Within r2SCAN+rVV10, Ba6OSe3S2 [C2/m] is found to have a second-order elastic constant C46 of -3.5 GPa.
Within r2SCAN+rVV10, MgCa3Se4 [P4/mmm] is found to have a second-order elastic constant C11 of 104 GPa, a second-order elastic constant C12 of 40.0 GPa, a second-order elastic constant C13 of 23.2 GPa, a second-order elastic constant C33 of 125 GPa, a second-order elastic constant C44 of 31.8 GPa and a second-order elastic constant C66 of 51.1 GPa.
MoHfCa2O6 [P2_1/c] was studied in r2SCAN+U, where its second-order elastic constant C46 equals -0.5 GPa.
Within r2SCAN+rVV10, GaLa5Te4 [I4/m] is found to have a second-order elastic constant C16 of 22.5 GPa.
Ca2GaAl7 [P4mm] was studied in r2SCAN, where its second-order elastic constant C11 equals 88.4 GPa, its second-order elastic constant C12 equals 46.4 GPa, its second-order elastic constant C13 equals 37.7 GPa, its second-order elastic constant C33 equals 143 GPa, its second-order elastic constant C44 equals 28.8 GPa and its second-order elastic constant C66 equals 29.7 GPa.
Within r2SCAN+rVV10, Sr2HfSe4 [Pbam] is found to have a second-order elastic constant C44 of 31.0 GPa, a second-order elastic constant C55 of 33.8 GPa and a second-order elastic constant C66 of 29.9 GPa.
Within r2SCAN, Zn2Ni3La2 [C2/m] is found to have a second-order elastic constant C44 of 19.5 GPa, a second-order elastic constant C55 of 36.7 GPa, a second-order elastic constant C66 of 6.5 GPa, a second-order elastic constant C15 of 10.7 GPa, a second-order elastic constant C25 of -6.0 GPa and a second-order elastic constant C35 of -17.8 GPa.
Within r2SCAN+rVV10, ordered Sr1.5Ca0.5N [C2/m] is found to have a second-order elastic constant C11 of 33.7 GPa, a second-order elastic constant C12 of 12.6 GPa, a second-order elastic constant C13 of 30.7 GPa, a second-order elastic constant C22 of 81.9 GPa, a second-order elastic constant C23 of 16.5 GPa and a second-order elastic constant C33 of 44.5 GPa.
Sr2Cu2Al [R-3m] was studied in r2SCAN+rVV10 (remark: elastically unstable), where its second-order elastic constant C11 equals 91.3 GPa, its second-order elastic constant C12 equals 25.6 GPa, its second-order elastic constant C13 equals 0.7 GPa, its second-order elastic constant C33 equals 48.1 GPa, its second-order elastic constant C44 equals -18.5 GPa and its second-order elastic constant C14 equals 1.7 GPa.
C18H12N6NiS4 [P-1] was studied in r2SCAN+rVV10, where its second-order elastic constant C11 equals 25.6 GPa, its second-order elastic constant C12 equals 14.6 GPa, its second-order elastic constant C13 equals 12.4 GPa, its second-order elastic constant C22 equals 23.3 GPa, its second-order elastic constant C23 equals 13.8 GPa and its second-order elastic constant C33 equals 20.3 GPa.
Al3Mn4Ti2 [P-3m1] was studied in r2SCAN, where its second-order elastic constant C11 equals 203 GPa, its second-order elastic constant C12 equals 57.5 GPa, its second-order elastic constant C13 equals 15.3 GPa, its second-order elastic constant C33 equals 238 GPa, its second-order elastic constant C44 equals 58.6 GPa and its second-order elastic constant C14 equals 28.8 GPa.
RhLaSbO6 [P312] was studied in PBEsol+U, where its second-order elastic constant C11 equals 242 GPa, its second-order elastic constant C12 equals 130 GPa, its second-order elastic constant C13 equals 101 GPa, its second-order elastic constant C33 equals 162 GPa, its second-order elastic constant C44 equals 54.8 GPa and its second-order elastic constant C15 equals 20.8 GPa.
C4H2N5NaO [P21/c] was studied in r2SCAN+rVV10, where its second-order elastic constant C46 equals 1.5 GPa.
Within r2SCAN+rVV10, RhSrBaP [Amm2] is found to have a second-order elastic constant C44 of 22.5 GPa, a second-order elastic constant C55 of 10.1 GPa and a second-order elastic constant C66 of 14.8 GPa.
C10H12CdN10O12 [P-1] was studied in r2SCAN+rVV10, where its second-order elastic constant C11 equals 21.0 GPa, its second-order elastic constant C12 equals 19.4 GPa, its second-order elastic constant C13 equals 24.8 GPa, its second-order elastic constant C22 equals 84.5 GPa, its second-order elastic constant C23 equals 32.6 GPa and its second-order elastic constant C33 equals 40.7 GPa.
ScMg6Zr [P4/mmm] was studied in r2SCAN, where its second-order elastic constant C11 equals 68.2 GPa, its second-order elastic constant C12 equals 39.7 GPa, its second-order elastic constant C13 equals 42.8 GPa, its second-order elastic constant C33 equals 64.2 GPa, its second-order elastic constant C44 equals 51.5 GPa and its second-order elastic constant C66 equals 48.5 GPa.
Au3PdLa2 [Pmm2] was studied in r2SCAN (remark: elastically unstable), where its second-order elastic constant C44 equals 3.8 GPa, its second-order elastic constant C55 equals -0.7 GPa and its second-order elastic constant C66 equals 27.9 GPa.
Within r2SCAN+U, CoP2O7 [P-1] is found to have a second-order elastic constant C45 of 4.6 GPa, a second-order elastic constant C46 of 10.4 GPa and a second-order elastic constant C56 of -5.5 GPa.
Within r2SCAN+rVV10, RbC6HO4Cl2·2H2O [P21/c] is found to have a second-order elastic constant C44 of 3.7 GPa, a second-order elastic constant C55 of 22.9 GPa, a second-order elastic constant C66 of 5.0 GPa, a second-order elastic constant C15 of 4.8 GPa, a second-order elastic constant C25 of 0.8 GPa and a second-order elastic constant C35 of 13.6 GPa.
Within r2SCAN, Cs2Al2As2O7 [Imm2] is found to have a second-order elastic constant C11 of 137 GPa, a second-order elastic constant C12 of 26.8 GPa, a second-order elastic constant C13 of 40.5 GPa, a second-order elastic constant C22 of 59.8 GPa, a second-order elastic constant C23 of 41.7 GPa and a second-order elastic constant C33 of 68.1 GPa.
cobalt tetrachloroaluminate [C2/c] was studied in r2SCAN+U+rVV10, where its second-order elastic constant C44 equals 7.6 GPa, its second-order elastic constant C55 equals 13.1 GPa, its second-order elastic constant C66 equals 7.3 GPa, its second-order elastic constant C15 equals -8.7 GPa, its second-order elastic constant C25 equals -0.5 GPa and its second-order elastic constant C35 equals -6.5 GPa.
Within r2SCAN+rVV10, MgCaSrSbAs [Cmc2_1] is found to have a second-order elastic constant C44 of 21.1 GPa, a second-order elastic constant C55 of 35.0 GPa and a second-order elastic constant C66 of 39.3 GPa.
SnZn2AgSr [Imm2] was studied in r2SCAN, where its second-order elastic constant C66 equals 14.7 GPa.
Ta4Sr3O12F2 [R-3m] was studied in r2SCAN, where its second-order elastic constant C11 equals 283 GPa, its second-order elastic constant C12 equals 73.1 GPa, its second-order elastic constant C13 equals 76.4 GPa, its second-order elastic constant C33 equals 289 GPa, its second-order elastic constant C44 equals 90.7 GPa and its second-order elastic constant C14 equals 16.3 GPa.